Sr2Rh4ZnSb3 (P-4m2, no. 115) by DFT (r2SCAN) => field gradient Vzz (Sr) 0.95 ×10²¹ V/m², field gradient's asymmetry (Sr) 0.87, quadrupole coupling size (Sr) 6.98 MHz, highest NQR line (Sr) 1.09 MHz, field gradient Vzz (Zn) 2.16 ×10²¹ V/m², field gradient's asymmetry (Zn) 0.00
BaPr2ZnO5 (I4/mcm, no. 140), calculated at 600 K by DFT (r2SCAN) => frequency below which heat is carried (50%) 54 cm-1, frequency below which heat is carried (90%) 235 cm-1